Calculated properties

crystal  space group  functional  plasma frequency [eV]  rms Fermi velocity [×10⁵ m/s]  resistivity times mean free path [×10⁻¹⁶ Ω m²]  lowest plasma frequency [eV]  highest plasma frequency [eV]  resistivity times mean free path along best axis [×10⁻¹⁶ Ω m²]
Zr₃Ti₂Au₃  #193  DFT (r2SCAN)  2.10  2.21  27.7  1.46  3.00  15.0
Mo₂CoNi  #47  DFT (r2SCAN)  5.13  4.30  9.35  4.52  5.50  8.48
Pd12In3Al  P4/mmm  DFT (r2SCAN)  4.74  4.39  11.6  4.39  4.91  10.8
YPt₁₀Bi  #47  DFT (r2SCAN)  4.38  4.41  12.1  3.99  5.02  8.92
Ca₃Pd₈Ga  #160  DFT (r2SCAN)  3.21  4.23  21.0  2.94  3.34  19.3
Ba₂₁Al₄₀  #157  DFT (r2SCAN)  1.24  2.06  72.6  0.78  1.42  57.4
Y₂Zn₂Ga₃  #63  DFT (r2SCAN)  3.04  5.03  29.1  2.15  4.22  15.8
RhAuBi4  C2/c  r2SCAN+rVV10  3.23  5.10  26.1  2.88  3.61  22.9
BaLaNiO₄  #107  r2SCAN+U  2.08  4.36  50.2  0.64  2.51  34.6
omega-RhCu₂Al₇  -  DFT (r2SCAN)  3.44  5.61  25.1  2.74  3.74  21.8
Ba₂Pt₃CuSn₄  #115  DFT (r2SCAN)  4.17  5.79  17.5  3.32  4.54  14.2
Ba2Pd4PtSb3  P-4m2  DFT (r2SCAN)  3.90  4.99  16.7  2.62  4.40  13.0
Ce₃NiPt₂In₃  #189  DFT (r2SCAN)  2.62  1.95  19.7  2.24  3.24  12.1
Ba₂Pt₆ZnSn  #12  DFT (r2SCAN)  2.63  4.63  35.8  1.91  3.27  25.3
NbPt₅  #65  DFT (r2SCAN)  4.41  4.02  11.2  3.57  4.86  9.53
MgAg₂  #63  DFT (r2SCAN)  7.93  12.1  9.87  7.53  8.41  8.86